When the (010) surface of Y3RhNi in P21/m (7.9 Å film) is calculated with r2SCAN+rVV10, the workfunction is 3.10 eV.

When C8H17Cl4N3O4Sn in Ima2 is calculated with r2SCAN+rVV10, the effective hole mass parallel to b is 12 m_0 and the effective hole mass parallel to a is 30 m_0.

We ran r2SCAN meta-GGA on Sn-119 Mossbauer data on Cu2HgSnS4 in Pmn21 and found that its δ(Sn) relative to CaSnO3 or SnO2 is 1.64 mm/s, its quadrupolar splitting for Sn is -0.10 mm/s, its tin electric field gradient (V_zz) is 1.09 ×10²¹ V/m² and its EFG asymmetry parameter η at the Sn site is 0.86.

We ran r2SCAN+rVV10 on C28H22Cl2CuN6O2S2 in P-1 and found that its shortest Cu–Cl distance is 2.28 Å.

When BiTeO in I4/mmm is calculated with r2SCAN meta-GGA, the density of electronic states g(E) within roughly 0.2 eV on either side of the Fermi level is 0.091 states/eV per atom.

When SrPd in P63/mmc is calculated with r2SCAN meta-GGA, the absorptive part of the interband relative permittivity at 3 eV is 6.9 and the absorptive part of the interband relative permittivity at 5 eV is 4.2.

We ran r2SCAN meta-GGA on WMoRu4Ir2 in Amm2 and found that its mean atomic volume is 14.1 Å^3/atom.

When MgTi4Ni5 in P4/mmm is calculated with r2SCAN meta-GGA, the Ti 3d contribution to N(E_F) in states per eV per Ti atom is 1.38 and the Ni 3d contribution to N(E_F) in states per eV per Ni atom is 0.64.

When B2 RuSi (at T = 600 K) is calculated with r2SCAN meta-GGA, the wavenumber below which modes carry 50% of the heat in a polycrystal with 100 nm grains is 169 cm^-1 and the wavenumber below which modes carry 90% of the heat in a polycrystal with 100 nm grains is 253 cm^-1.

When Cs3CeY3Se8 in R-3m is calculated with r2SCAN+rVV10 shifted to the HSE06 gap, the ordinary refractive index at 589 nm is 2.59 and the refractive index at 589 nm for light polarized along c is 2.28.

We ran optB88-vdW on Sc5RhAg4 in P4/mmm (remark: doubtful: it includes the strain energy of another functional's geometry) and found that its enthalpy of formation is -0.45 eV/atom.

We ran r2SCAN+rVV10 on Rb2CdSnCl6 in R-3 and found that its effective mass of electrons in the (001) plane is 0.40 m_0 and its m_e*[001] is 0.45 m_0.

We ran r2SCAN meta-GGA on AgAu6Ga in P4/mmm and found that its absorptive part of the interband relative permittivity at 3 eV is 9.4 and its absorptive part of the interband relative permittivity at 5 eV is 5.1.

We ran r2SCAN meta-GGA on Ni3Pt in Pmmm and found that its enthalpy of formation is -0.06 eV/atom.

We ran r2SCAN shifted to the HSE06 gap+SOC on BiBO3 in R3m and found that its refractive index n (λ → ∞) is 2.12, its ion-clamped dielectric constant is 4.48, its index of refraction n for 589 nm light is 2.18, its birefringence in the long-wavelength limit is 0.158, its Δn at 589 nm is 0.186 and its V-number is 23.

We ran HISS on CaLa3Se4 in Pm-3m and found that its density of electronic states g(E) within roughly 0.4 eV on either side of the Fermi level is 0.407 states/eV per atom.

When CaAu3Bi in Cmcm is calculated with r2SCAN meta-GGA, the width of the hyperbolic region is 0.00 eV and the mean imaginary part of the interband dielectric function from 800 to 2500 nm is 43.

We ran r2SCAN meta-GGA on Zr3Se(001) in P42/n and found that its workfunction is 3.49 eV.

We ran r2SCAN meta-GGA on Ca2MgPt2In3 in Cm and found that its unscreened intraband plasma energy is 4.26 eV, its smallest principal value of unscreened ħω_p is 3.34 eV, its energy of the lowest plasmon mode is 11.45 eV, its −ε_1/ε_2 at 633 nm is 0.28, its solar energy absorption of an opaque layer is 39 % and its daylight transmission at 10 nm thickness is 32 %.

We ran r2SCAN meta-GGA on Ni5B2 in Cmmm (ferromagnetic (100) planes stacked antiferromagnetically) (remark: doubtful: a label or description may not fit the structure that was computed) and found that its D_calc is 8.225 g/cm3 and its ⟨d_NN⟩ is 2.043 Å.

We ran r2SCAN meta-GGA on CaAu5 in F-43m and found that its Fermi-surface rms of the electron group velocity is 0.79 ×10⁶ m/s, its D(E_F) including both spins is 0.25 per eV per atom, its electron–phonon coupling constant λ is 0.53, its transport electron-phonon coupling constant is 0.53, its phonon energy at which the cumulative transport electron-phonon coupling reaches half its total is 4.1 meV and its phonon energy at 50% accumulation of the 77 K electrical resistivity is 4.1 meV.

We ran r2SCAN+rVV10 on ScAlZrSe5 in P63mc and found that its calculated minimum direct band gap is 1.42 eV.

We ran r2SCAN meta-GGA on La3RhCu in P21/c and found that its mean atomic volume is 28.0 Å^3/atom.

We ran r2SCAN+U on LiMoP2O7 in P21 (remark: the magnetic order is undecided) and found that its largest atomic magnetic moment is 1.77 Bohr magnetons, its μ_0M_s is 0.25 T and its E(lowest non-FM order) − E(FM) is -1 meV per magnetic atom.